Q: What does hybrid DFT (HSE06) give for S on N's site next to interstitial H in BN [F-43m]?
A: The binding energy (positive if they attract) (Fermi level at mid-gap) is -0.49 eV, the binding energy (positive if they attract) (Fermi level at the conduction band's bottom) is 1.60 eV and the binding energy (positive if they attract) (between neutral defects) is 3.43 eV.

Task: estimate the DFT (r2SCAN) result for SrMnGe3 [P63/mmc, No. 194].
Answer: interband ε2 (3 eV) 18 and interband ε2 (5 eV) 6.7

Q: What does DFT (r2SCAN) give for FePt2Ag [R-3m]?
A: The energy of formation is -0.2 eV/atom.

Task: estimate the r2SCAN+U result for Mg2FePtO6 [R3, No. 146].
Answer: sizes of spin moments (with spin-orbit coupling, Fe) 3.88 μB, sizes of spin moments (with spin-orbit coupling, Pt) 0.18 μB and net spin moment (with spin-orbit coupling) 4.15 μB per formula unit

Task: estimate the DFT (PBEsol) result for CrPb4S2Te3 [I4mm, No. 107].
Answer: volume 29 Å³/atom

Q: What does r2SCAN+rVV10 give for CsAgZnSe2 [Cmme, No. 67]?
A: The electron density of states mass is 0.29 m_e, the effective density of conduction states at 300 K is 3.9e+18 per cm³, the distance to the next conduction band is 0.36 eV, the hole mass is 1.0 m_e, the hole density of states mass is 1.6 m_e and the effective density of valence states at 300 K is 5e+19 per cm³.

Q: What does DFT (r2SCAN) give for TlCe2CuS4 [Cmcm, No. 63]?
A: The energy above hull is 1 meV/atom, the cohesive energy is 4.89 eV/atom, the density is 5.54 g/cm³ and the formation energy with spin-orbit coupling is -1.649 eV/atom.

Task: estimate the r2SCAN+rVV10 result for ZrNbTe3 [C2/m, No. 12].
Answer: elastic constant (C11) 157 GPa, elastic constant (C12) 50.5 GPa, elastic constant (C13) 40.6 GPa, elastic constant (C22) 145 GPa, elastic constant (C23) 49.6 GPa and elastic constant (C33) 137 GPa

Q: What does DFT (PBEsol) give for GaAl2BP4 [Pmm2, No. 25]?
A: The lowest optical phonon at the zone centre (negative if imaginary) is 96.60 cm⁻¹, the mean lattice thermal conductivity at 300 K is 32.34 W/(m K) and the mean lattice thermal conductivity at 300 K with a single isotope of each element is 33.04 W/(m K).

Task: estimate the DFT (r2SCAN) result for ScInO3 [R-3].
Answer: rms displacement at 298 K (Sc, c) 0.067 Å, rms displacement at 298 K (Sc, perpendicular to c) 0.063 Å, rms displacement at 298 K (In, c) 0.066 Å, rms displacement at 298 K (In, perpendicular to c) 0.061 Å, rms displacement at 298 K (O, c) 0.078 Å and rms displacement at 298 K (O, perpendicular to c) 0.072 Å

Task: estimate the hybrid DFT (HSE06) result for C11H18N6 [P-1].
Answer: theoretical least direct gap 5.91 eV and theoretical band gap with spin-orbit coupling 5.85 eV

Task: estimate the DFT (r2SCAN) result for AlCrRhO6 [P42nm, No. 102].
Answer: spin polarisation at Fermi level 100 %

Task: estimate the r2SCAN+rVV10 result for Na2AcPuTe4 [P2/m].
Answer: field gradient Vzz (Ac) 5.01 ×10²¹ V/m² and field gradient's asymmetry (Ac) 0.50

Task: estimate the DFT (r2SCAN) result for Br substituting for O in zircon-type LuVO4 [I41/amd] (1 in 24).
Answer: substitution energy 4.6 eV

Task: estimate the r2SCAN+D3(BJ) result for TaN2F4 [P-1, No. 2] (fixed VN2F4 cell) (remark: without LO-TO splitting).
Answer: top optical phonon 2424 cm-1

Task: estimate the DFT (r2SCAN) result for Pd14CuAu [Amm2, No. 38].
Answer: nearest neighbours (Pd–Pd) 2.72 Å, nearest neighbours (Pd–Cu) 2.73 Å and nearest neighbours (Cu–Au) 2.75 Å

Q: What does hybrid DFT (HSE06) give for LaP5O14 [P21/c, No. 14]?
A: The theoretical least direct gap is 7.57 eV and the theoretical band gap with spin-orbit coupling is 7.48 eV.

Q: What does r2SCANh give for BaB2S4 [Cc]?
A: The net moment is 0.0 μB/atom.

Q: What does DFT (r2SCAN) give for MgRuCuGa [Pmmm, No. 47]?
A: The states at the Fermi level per eV per atom of its element (Ru 4d) is 0.63, the states at the Fermi level per eV per atom of its element (Cu 3d) is 0.10, the states at the Fermi level per eV per atom of its element (Ga 4s) is 0.017 and the states at the Fermi level per eV per atom of its element (Ga 4p) is 0.32.

Q: What does DFT (r2SCAN) give for ScZrZnAl [P4mm, No. 99]?
A: The states at the Fermi level is 0.30 per eV per atom.

Q: What does DFT (r2SCAN) give for NiRhCu [P3m1, No. 156]?
A: The theoretical band gap is 0.0 eV.

Task: estimate the DFT (r2SCAN) result for Yb3P6O6N8 [P-3, No. 147] (remark: without LO-TO splitting).
Answer: top optical phonon 1230 cm-1

Task: estimate the DFT (r2SCAN) result for TiSn2O4 [P42/mbc, No. 135] (T/K = 300).
Answer: lattice thermal conductivity (a) 2.2 W/(m K), lattice thermal conductivity (b) 2.2 W/(m K) and lattice thermal conductivity (c) 5.6 W/(m K)

Task: estimate the r2SCAN+D3(BJ) result for Pt5PdS12 [C2/m, No. 12].
Answer: hole mass (harmonic mean over directions) 1.740 m_e

Task: estimate the DFT (r2SCAN) result for ZrPtZn2 [Cmcm, No. 63].
Answer: states at Fermi level with spin-orbit coupling 0.55 per eV per atom and cohesive energy with spin-orbit coupling 4.06 eV/atom

Q: What does DFT (r2SCAN) give for the (1 0 0) surface plane of Cs3Al3OSe4S [P-1, No. 2]?
A: The surface ionization energy is 4.6 eV.

Task: estimate the TM result for Rb2TiF4Cl2 [C2/m, No. 12] (remark: doubtful).
Answer: hole mass (harmonic mean over directions) 3.513 m_e

Task: estimate the DFT (r2SCAN) result for Fe3Co4Pt [P4/mmm, No. 123].
Answer: nearest neighbours (Fe–Co) 2.43 Å and nearest neighbours (Co–Pt) 2.56 Å

Q: What does DFT (r2SCAN) give for HfTaB4 [Pmmm, No. 47]?
A: The density of states within about 0.2 eV of the Fermi level is 0.223 states/eV per atom, the Drude plasma energy (mean over directions) is 6.923 eV and the resistivity times mean free path, ρλ (mean over directions) is 9.609 10⁻¹⁶ Ω m².

Task: estimate the hybrid DFT (HSE06) result for Rb3V2Cl2F5 [I4/mmm, No. 139].
Answer: theoretical band gap 4.5 eV

Q: What does HSE06 + SOC give for valence-band holes in chalcopyrite In0.5Al0.5As [I-42d, No. 122]?
A: The Seebeck coefficient at 300 K (doping 1e+18 per cm³) is 467 μV/K, the Seebeck coefficient at 300 K (doping 1e+19 per cm³) is 274 μV/K, the Seebeck coefficient at 300 K (doping 1e+20 per cm³) is 116 μV/K and the Seebeck coefficient at 300 K (doping 1e+21 per cm³) is 45 μV/K.

Task: estimate the hybrid DFT (HSE06) result for the (11-20) surface plane of Hf2CBi [P63/mmc, No. 194] (5.1 Å thick).
Answer: theoretical band gap 0.0 eV